{"formula": "Au₂Mg₂Sr", "sg": "No. 139", "xc": "r2SCAN", "absorption of a small sphere in water (400 to 700 nm) [μm²/μm³]": 26, "absorption of a small sphere in water (700 to 1350 nm) [μm²/μm³]": 4.5}